Computed values

Q: What does PET-MAD-S 1.6 (machine-learned potential) give for rock-salt AlN?
A: The volume of the unit cell is 65.88 Å³, the number of formula units Z is 4 and the volume per atom is 8.235 Å³.

Q: What does r2SCAN give for V2MoO6 (P-31m)?
A: The volume of the unit cell is 90.92 Å³ and the number of atoms in the cell is 9.

Q: What does r2SCAN+rVV10 give for Fr2Ac3SbPo4 (R-3m)?
A: The volume of the unit cell (hexagonal axes) is 2807 Å³ and the number of formula units Z is 6.

Q: What does r2SCAN+rVV10 give for HfGeTe (P4/nmm)?
A: The volume of the unit cell (6 atoms) is 126.8 Å³.

Task: estimate the SevenNet-l3i5 (machine-learned potential) result for BeCd4Te5 (Imm2).
Answer: volume of the unit cell 668.9 Å³, number of formula units Z 2 and volume per atom 33.44 Å³

Task: estimate the r2SCAN result for PbSi2CGe2 (Cm).
Answer: volume of the unit cell 481.1 Å³ and number of formula units Z 4

Q: What does r2SCAN+rVV10 give for TcIrB4 (Pmm2)?
A: The volume of the unit cell (Z = 1) is 54.96 Å³.

Q: What does PBE give for MgZnO2 (Pmn21)?
A: The volume of the unit cell (8 atoms) is 102.5 Å³ and the volume per atom is 12.81 Å³.